DFT results

Compound & Space group & System & Method & Remark & Result \\
\hline
InAlSbAs & P3m1 & - & DFT (LDA) & - & bulk modulus 58 GPa \\
KGe$_3$TaO$_9$ & P$\bar{6}$c2 & - & DFT-r2SCAN & - & occupation n_5d per Ta atom 2.3; DOS-weighted average of E − E$_{VBM}$ over occupied Ta 5d states -3.48 eV; occupation n_2p per O atom 5.0; DOS-weighted average of E − E$_{VBM}$ over occupied O 2p states -2.16 eV \\
a-Al$_{0.4}$Si$_{0.3}$Y$_{0.3}$O$_{1.37}$N$_{0.187}$ & - & - & r2SCAN+rVV10 & a learned potential made the glass; this method failed its lab check; its conductivities tend to be low & harmonic (Allen-Feldman) thermal conductivity at 600 K 1.07 W/mK \\
Ba$_2$Zn$_2$P$_2$O & C2/m & valence-band holes & r2SCAN + spin-orbit coupling & The undoped crystal's own electrons and holes change the coefficient by 10 μV/K or more up to 10¹⁸ per cm³ at 900 K, and the second set's often at heavier doping and lower temperature too. Those values hang on the gap, and on giving electrons and holes the same relaxation time. r2SCAN usually makes a gap too narrow. HSE06 gives these bands a gap of 1.61 eV & Seebeck coefficient at 900 K and a carrier concentration of 1e+18 cm⁻³ 725 μV K⁻¹; Seebeck coefficient at 900 K and a carrier concentration of 1e+19 cm⁻³ 543 μV K⁻¹; Seebeck coefficient at 900 K and a carrier concentration of 1e+20 cm⁻³ 347 μV K⁻¹; Seebeck coefficient at 900 K and a carrier concentration of 1e+21 cm⁻³ 159 μV K⁻¹ \\
Na3SbO3 & I-43m & interstitial Sb & r2SCAN with HSE06 band edges & further charges may be stable & ZPL (e⁻ capture at q = +1) 2.06 eV; relaxation energy for electron capture in charge state +1 1.19 eV; mean phonon energy E$_{ph}$ for capture of an electron by the +1 charge state 30 meV; Huang–Rhys factor S (lower bound, electron capture, q = +1) 39.6; classical electron capture barrier for charge state +1 0.16 eV; luminescence peak if a centre of charge +1 captures an electron radiatively 0.87 eV \\
ZnGe$_{13}$Si$_{17}$P & Pm & - & DFT-r2SCAN & - & principal EFG component V$_{zz}$ at the Zn site 1.86 ×10²¹ V/m²; electric field gradient asymmetry η at the zinc nucleus 0.90; Zn NQCC (absolute value) 5.50 MHz; Zn NQR frequency ν$_{NQR}$ (highest line) 1.48 MHz; principal EFG component V$_{zz}$ at the P site -5.67 ×10²¹ V/m²; electric field gradient asymmetry η at the phosphorus nucleus 0.96 \\
KNCO & R3m & - & PET-MAD-S 1.6 (machine-learned potential) & without LO-TO splitting & top zone-centre optical mode 2177 cm-1 \\
ZrVMo & Imma & - & DFT-r2SCAN & - & plasma frequency 4.17 eV; RMS Fermi velocity 3.46 ×10⁵ m/s; ρλ 10.7 ×10⁻¹⁶ Ω m²; lowest free-carrier plasma energy 3.50 eV; maximum Drude plasma frequency 5.19 eV; best-axis ρλ 7.42 ×10⁻¹⁶ Ω m² \\